DFT results

With DD-RSH-CAM, we obtain for a W_{i} center in Pb2ZrTiO6 (PZT 50/50) in R3m, No. 160 (remark: further charges may be stable) a transition level above valence band (0/-1) of 3.62 eV, a transition level below conduction band (0/-1) of 0.73 eV, a transition level above valence band (-1/-2) of 3.76 eV and a transition level below conduction band (-1/-2) of 0.59 eV.
With DD-RSH-CAM, we obtain for a Ge_{i} center in gamma-calcium orthogermanate (remark: further charges may be stable) a transition level above valence band (+4/+2) of 3.63 eV, a transition level below conduction band (+4/+2) of 4.06 eV, a transition level above valence band (+2/+1) of 4.80 eV, a transition level below conduction band (+2/+1) of 2.89 eV, a transition level above valence band (+1/0) of 5.56 eV and a transition level below conduction band (+1/0) of 2.13 eV.
Calculations on the (F_{O}–Al_{Hf}) defect complex in ordered Hf0.5Zr0.5O2 in Pc, No. 7 (alloy in an ordered configuration) with PBE0 yield a transition level above valence band (+1/0) of 1.06 eV, a transition level above valence band (0/-1) of 5.81 eV and a transition level above valence band (-1/-2) of 5.83 eV.
Calculations on a Ga_{Ge} center in K2Ge(IO3)6 in R-3, No. 148 with hybrid DFT (HSE06) yield a transition level above valence band (+3/-1) of 0.88 eV and a transition level below conduction band (+3/-1) of 3.65 eV.
Calculations on N on O's site in Sr3InRhO6 in R-3c with hybrid DFT (HSE06) yield a transition level above valence band (0/-1) of 1.62 eV and a transition level below conduction band (0/-1) of 1.70 eV.
With r2SCAN with HSE06 band edges, we obtain for a Vac_{Si} center in BaSi(PO4)2 in C2/m, No. 12 (remark: further charges may be stable) a transition level above valence band (-3/-4) of 4.45 eV and a transition level below conduction band (-3/-4) of 2.95 eV.
Calculations on a Vac_{O} center in Bi4Ti3O12 (bismuth titanate) in Aea2, No. 41 (8b site (0.06, 0.18, 0.44)) with hybrid DFT (HSE06) (remark: further charges may be stable; By its imaginary polar vibration the perfect crystal would distort at 0 K, and these numbers are for the undistorted form) yield a transition level above valence band (+2/0) of 2.96 eV and a transition level below conduction band (+2/0) of 0.92 eV.
Calculations on a H_{i} center in CaAl2O4 (monocalcium aluminate) in P2_1/c, No. 14 with hybrid DFT (HSE06) yield a transition level above valence band (+1/-1) of 4.42 eV and a transition level below conduction band (+1/-1) of 1.84 eV.
With hybrid DFT (HSE06), we obtain for Al on Sn's site in Ruddlesden-Popper Sr2SnO4 in I4/mmm (remark: further charges may be stable) a transition level above valence band (0/-1) of 1.00 eV and a transition level below conduction band (0/-1) of 3.51 eV.
Calculations on an Er_{Sr} center in Sr2MgH6 in P-3m1, No. 164 with r2SCAN with HSE06 band edges (remark: further charges may be stable; 4f levels left out) yield a transition level above valence band (+1/0) of 3.06 eV and a transition level below conduction band (+1/0) of 0.66 eV.
Calculations on a Vac_{I} center in vacancy-ordered double perovskite cesium tellurium iodide with hybrid DFT (HSE06) yield a transition level above valence band (+1/0) of 0.96 eV, a transition level below conduction band (+1/0) of 0.81 eV, a transition level above valence band (0/-1) of 1.54 eV and a transition level below conduction band (0/-1) of 0.23 eV.
With hybrid DFT (HSE06), we obtain for an Ag_{i} center in melt-quenched amorphous SrTiO (atomic ratio Sr:Ti:O = 20:20:60) (averaged over sites) (remark: this method failed its lab check; a learned potential made the glass) a transition level above valence band (+2/+1) of 0.94 eV, a transition level below conduction band (+2/+1) of 3.87 eV, a transition level above valence band (+1/0) of 3.95 eV and a transition level below conduction band (+1/0) of 0.86 eV.
Calculations on the (C_{i}–P_{C}) defect complex in diamond (carbon) with hybrid DFT (HSE06) (remark: P_C–C_i(+1) is lower with its parts further apart) yield a transition level above valence band (+2/+1) of 0.04 eV and a transition level below conduction band (+2/+1) of 5.26 eV.
Calculations on a Vac_{O} center in BaZn(CO3)F2 in P6_3/m, No. 176 with hybrid DFT (HSE06) (remark: further charges may be stable) yield a transition level above valence band (+2/0) of 2.86 eV, a transition level below conduction band (+2/0) of 4.29 eV, a transition level above valence band (0/-1) of 6.24 eV, a transition level below conduction band (0/-1) of 0.91 eV, a transition level above valence band (-1/-2) of 6.80 eV and a transition level below conduction band (-1/-2) of 0.35 eV.
With hybrid DFT (HSE06), we obtain for a Vac_{Se} center in Ba2AsSe3Br in Pnma, No. 62 (8d site (0.21, 0.0, 0.42)) (remark: further charges may be stable) a transition level above valence band (+2/+1) of 0.76 eV, a transition level below conduction band (+2/+1) of 1.83 eV, a transition level above valence band (+1/0) of 1.01 eV and a transition level below conduction band (+1/0) of 1.59 eV.
Calculations on Sc on Mg's site in La3MgAlS7 in P63 with r2SCAN with HSE06 band edges yield a transition level above valence band (+1/0) of 2.67 eV and a transition level below conduction band (+1/0) of 0.70 eV.
With DD-RSH-CAM, we obtain for a Si_{Zr} center in monoclinic zirconia (remark: further charges may be stable) a transition level above valence band (-1/-2) of 5.55 eV and a transition level below conduction band (-1/-2) of 0.73 eV.
Calculations on an As_{i} center in Mg2AsN3 in Cmc2_1, No. 36 with r2SCAN with HSE06 band edges (remark: further charges may be stable) yield a transition level above valence band (+3/+1) of 1.70 eV, a transition level below conduction band (+3/+1) of 2.40 eV, a transition level above valence band (+1/-1) of 2.57 eV and a transition level below conduction band (+1/-1) of 1.53 eV.
Calculations on a H_{i} center in Zr5Ti7O24 in Pc, No. 7 with DD-RSH-CAM yield a transition level above valence band (+1/0) of 4.32 eV and a transition level below conduction band (+1/0) of 1.46 eV.
Calculations on a Vac_{Te} center in MoTe2 (molybdenum ditelluride) in P-6m2, No. 187 (Wyckoff site 2g, x = 0, y = 0, z = 0.4) with r2SCAN+rVV10 with HSE06 band edges yield a transition level above valence band (0/-1) of 0.91 eV, a transition level below conduction band (0/-1) of 0.36 eV, a transition level above valence band (-1/-2) of 1.19 eV and a transition level below conduction band (-1/-2) of 0.09 eV.
Calculations on a Mg_{Bi} center in Bi2Te3 (bismuth telluride) in C2/m, No. 12 (site multiplicity 4, Wyckoff letter i, coordinates 0.23, 0, 0.69) with hybrid DFT (HSE06) (remark: further charges may be stable) yield a transition level above valence band (+1/-1) of 0.45 eV and a transition level below conduction band (+1/-1) of 0.09 eV.
Calculations on the (H_{i}–B_{Si}) defect complex in HfSiO4 (hafnium silicate) in I4_1/amd, No. 141 with hybrid DFT (HSE06) yield a transition level above valence band (+1/0) of 0.60 eV, a transition level below conduction band (+1/0) of 6.64 eV, a transition level above valence band (0/-2) of 5.76 eV and a transition level below conduction band (0/-2) of 1.48 eV.
Calculations on the (O_{N}–Li_{Al}) defect complex in wurtzite aluminum nitride with hybrid DFT (HSE06) yield a transition level above valence band (+1/0) of 0.53 eV, a transition level below conduction band (+1/0) of 5.07 eV, a transition level above valence band (0/-1) of 1.23 eV and a transition level below conduction band (0/-1) of 4.36 eV.
With hybrid DFT (HSE06), we obtain for the (Sn_{Hf}–Al_{Hf}) defect complex in monoclinic hafnium oxide in P2_1/c, No. 14 a transition level above valence band (0/-1) of 0.82 eV, a transition level below conduction band (0/-1) of 4.87 eV, a transition level above valence band (-1/-3) of 4.47 eV and a transition level below conduction band (-1/-3) of 1.22 eV.